{"formula": "N6Ta5", "sg": "P63/mcm", "xc": "DFT-HSE06", "theoretical band gap Eg [eV]": 0.00}
{"formula": "Ga5MnSc", "sg": "P4/mmm", "xc": "DFT-r2SCAN", "electronic DOS at the Fermi energy [per eV per atom]": 0.35}
{"formula": "Ti8Zn", "sg": "I4/mmm", "xc": "DFT-r2SCAN", "interband imaginary permittivity ε″ at 0.5 eV": 99, "interband imaginary permittivity ε″ at 0.75 eV": 58, "interband imaginary permittivity ε″ at 1 eV": 50, "interband imaginary permittivity ε″ at 1.25 eV": 35, "interband imaginary permittivity ε″ at 1.5 eV": 28, "interband imaginary permittivity ε″ at 2 eV": 22}
{"formula": "tetragonal AuCsI3 perovskite", "sg": "I4/mmm", "case": "electron transport", "xc": "HSE06 with spin–orbit coupling", "Seebeck coefficient at 900 K and a carrier concentration of 1e+18 cm⁻³ [μV K⁻¹]": -179, "Seebeck coefficient at 900 K and a carrier concentration of 1e+19 cm⁻³ [μV K⁻¹]": -390, "Seebeck coefficient at 900 K and a carrier concentration of 1e+20 cm⁻³ [μV K⁻¹]": -218, "Seebeck coefficient at 900 K and a carrier concentration of 1e+21 cm⁻³ [μV K⁻¹]": -59}
{"formula": "InNbO4", "sg": "C2/m", "case": "V_Nb", "xc": "r2SCAN with HSE06 band edges", "number of unpaired spins in charge state +1": 0.00, "number of unpaired spins in charge state 0": 1, "number of unpaired spins in charge state -1": 2, "number of unpaired spins in charge state -2": 1, "number of unpaired spins in charge state -3": 0.00}
{"formula": "Ti4Ru3Ag", "sg": "Pmmm", "case": "on the lattice of Ti4Ru3Cu", "xc": "DFT (LDA)", "DOS within ~0.2 eV of EF [states/eV per atom]": 0.675}
{"formula": "Bi2Ge3Te6", "sg": "R-3m", "xc": "r2SCAN+rVV10 shifted to the HSE06 gap", "long-wavelength refractive index": 6.07, "electronic dielectric constant": 36.8, "optical constant n at 589 nm": 5.59, "long-wavelength Δn": 0.230, "birefringence Δn at 589 nm": 0.361, "direct absorption edge (α = 1 μm⁻¹) [eV]": 0.98}
{"formula": "Pt5Ta", "sg": "Cmmm", "xc": "DFT-r2SCAN", "Vzz(Ta) [×10²¹ V/m²]": -5.78, "magnitude of the Ta quadrupole coupling constant [MHz]": 443, "highest nuclear quadrupole resonance frequency of tantalum [MHz]": 92.4}
{"formula": "amorphous Hf43Ta30Lu27 oxide", "xc": "r2SCAN+rVV10", "remark": "a learned potential made the glass; this method failed its lab check; its conductivities tend to be low", "AF thermal conductivity at 600 K [W/m·K]": 0.891}
{"formula": "(010)-oriented BiLa6Se5 surface", "sg": "C2/m", "case": "6.5 Å film", "xc": "DFT-PBEsol", "work function Φ [eV]": 2.40}
{"formula": "AgCuPO4", "sg": "P-1", "xc": "r2SCAN+rVV10", "E_form [eV atom⁻¹]": -1.49}
{"formula": "ordered WSe0.5S1.5", "sg": "Pm", "case": "V_S, site 1b at 0.33 0.5 0.24", "xc": "DD-RSH-CAM", "(0/-1) CTL above the VBM [eV]": 1.07, "(0/-1) CTL below the CBM [eV]": 0.50}
{"formula": "AlCaO5Ta", "sg": "C2/c", "case": "Mn_Ta", "xc": "r2SCAN with HSE06 band edges", "(-1/-2) CTL above the VBM [eV]": 3.85, "(-1/-2) CTL below the CBM [eV]": 1.70}
{"formula": "Y2Fe2CSn2", "sg": "C2/m", "xc": "DFT-PBEsol", "remark": "without LO-TO splitting", "ω_max(Γ) [cm-1]": 919}
{"formula": "GaLiP2Sr", "sg": "C2/m", "xc": "DFT-HSE06", "theoretical band gap Eg [eV]": 1.44}
{"formula": "La4CoC", "sg": "P2/m", "xc": "r2SCAN+rVV10", "crystal binding energy relative to isolated atoms [eV atom⁻¹]": 4.98, "mass density [g/cm³]": 5.99}
{"formula": "ZnAl2S4(110) [Fd-3m]/BaTiO3(110) [P4mm]", "xc": "r2SCAN+rVV10", "separation work [J m-2]": 0.89, "d_min (film–substrate) [Å]": 1.73, "interface dipole [eV]": 0.72}
{"formula": "BiO8V2Y", "sg": "I-4m2", "case": "electron transport", "xc": "r2SCAN with spin–orbit coupling", "maximum PF/τ at 300 K [×10¹⁰ W/(m K² s)]": 16, "maximum PF/τ at 600 K [×10¹⁰ W/(m K² s)]": 25, "maximum PF/τ at 900 K [×10¹⁰ W/(m K² s)]": 27}
{"formula": "CrO4Sb", "sg": "I-4m2", "xc": "r2SCAN+U", "occupation n_3d per Cr atom": 4.0, "occupied Cr 3d band center relative to the valence band maximum [eV]": -2.55, "occupation n_5s per Sb atom": 0.7, "occupied Sb 5s band center relative to the valence band maximum [eV]": -9.19, "occupation n_5p per Sb atom": 1.0, "occupied Sb 5p band center relative to the valence band maximum [eV]": -6.22}
{"formula": "1T-CCl2Gd2", "sg": "P-3m1", "xc": "r2SCAN+rVV10 and HSE06", "static εr": 38.4}
{"formula": "MgSi2Sr", "sg": "Pnma", "xc": "DFT-r2SCAN", "phonon free energy at 50 K [meV atom⁻¹]": 39, "phonon free energy at 100 K [meV atom⁻¹]": 36, "phonon free energy at 200 K [meV atom⁻¹]": 21, "phonon free energy at 298 K [meV atom⁻¹]": -4, "phonon free energy at 600 K [meV atom⁻¹]": -122, "phonon free energy at 1000 K [meV atom⁻¹]": -337}
{"formula": "AlBCu2S4", "sg": "I-4", "xc": "HISS", "theoretical minimum direct band gap [eV]": 3.492}
{"formula": "AgC2Li2O6", "sg": "P-1", "xc": "DFT-r2SCAN", "VB1–VB2 splitting in the spin channel of the VBM [eV]": 0.42}
{"formula": "Ca5Si2O8(CO3)", "sg": "P21/c", "case": "(10-1) surface, ending in 2 Ca over CaO2, from the bulk band edges", "xc": "DFT-r2SCAN", "conduction band minimum below the vacuum level [eV]": -0.34}
{"formula": "Mg2S4SeZn3", "sg": "I-4m2", "xc": "PET-MAD-S 1.6 (machine-learned potential)", "remark": "without LO-TO splitting", "ω_max(Γ) [cm-1]": 396}
{"formula": "CrFe3Sb4", "sg": "P-3m1", "xc": "DFT-r2SCAN", "single-crystal elastic constant C11 [GPa]": 129, "single-crystal elastic constant C12 [GPa]": 60.6, "single-crystal elastic constant C13 [GPa]": 44.3, "single-crystal elastic constant C33 [GPa]": 136, "single-crystal elastic constant C44 [GPa]": 68.0, "single-crystal elastic constant C14 [GPa]": -1.8}
{"formula": "Mo2NdO8Rb", "sg": "Pbcn", "case": "V_Nd, in the growth that favours it most", "xc": "r2SCAN with HSE06 band edges", "remark": "further charges may be stable", "formation energy with the Fermi level at midgap [eV]": 4.71}
{"formula": "HgO2", "sg": "C2/m", "xc": "r2SCAN+rVV10", "hole effective mass along b [m_0]": 0.63, "hole effective mass mh* at 10° to the [101] axis [m_0]": 0.89, "hole effective mass mh* at 2° to the [10−1] axis [m_0]": 6.0}
{"formula": "C4H3KN2O4", "sg": "C2/c", "case": "(001) surface, ending in H over CO", "xc": "r2SCAN+rVV10", "γ_surf [J m-2]": 0.16}
{"formula": "B3Nb2", "sg": "Cmcm", "xc": "DFT-r2SCAN", "ρ (I ∥ a) at 300 K [μΩ cm]": 12, "b-axis resistivity at 300 K [μΩ cm]": 17, "resistivity ρc at T = 300 K [μΩ cm]": 9.1}
{"formula": "FeSi-type RhSn", "xc": "DFT-r2SCAN", "G-modulus [GPa]": 63, "Young's modulus [GPa]": 166}
{"formula": "BaErLiS3", "sg": "Cmcm", "xc": "DFT-r2SCAN", "splitting of the top two valence bands [eV]": 0.00}